{"formula": "Fe2RhPt", "sg": "P4/mmm", "xc": "DFT-r2SCAN", "plasma frequency [eV]": 4.23, "rms Fermi velocity [×10⁵ m/s]": 4.05, "resistivity times mean free path [×10⁻¹⁶ Ω m²]": 11.9, "lowest plasma frequency [eV]": 3.20, "highest plasma frequency [eV]": 5.76, "resistivity times mean free path along best axis [×10⁻¹⁶ Ω m²]": 6.62}